First-principles data

[r²SCAN+rVV10] Cl₅CsSn₂ in I4/mcm: mn* parallel to the (001) plane = 0.38 m_0
[r²SCAN+rVV10] C7H8KNO3 in P21/c: effective electron mass in the b direction = 21 m_0, electron mass 3° off the ab-plane normal = 25 m_0
[r²SCAN+rVV10] AgInSnSe4 in Imma: effective electron mass in the a direction = 0.079 m_0, electron effective mass along c = 0.091 m_0, effective electron mass in the b direction = 0.11 m_0
[r²SCAN] Li2ZrS3 in C2/m: effective electron mass in the b direction = 0.45 m_0, effective electron mass at 5° to the [101] direction = 0.50 m_0, effective electron mass at 5° to the [10−1] direction = 1.6 m_0